crystal, space group, functional, remark, unit cell volume [Å³], number of formula units Z
Mo1 Nb1 S6 W1, "P3m1, No. 156", GFN1-xTB (tight binding), doubtful: it relaxed to a cell whose proportions differ from the given one's by over 8%, 151.1, 1